* Zr<sub>3</sub>Co<sub>8</sub>Al (R3m, rhombohedral): r2SCAN magnetic moment 0.76 μB/atom
* LiGd<sub>2</sub>MoO<sub>6</sub> (C2/m, monoclinic): r2SCAN+U magnetic moment 0.00 μB/atom
* Mn<sub>3</sub>Co<sub>4</sub>Ga (R-3m, rhombohedral): r2SCAN magnetic moment 0.00 μB/atom
* Gd<sub>2</sub>Pd<sub>3</sub>PtSn<sub>2</sub> (P3m1, trigonal): r2SCAN magnetic moment 1.80 μB/atom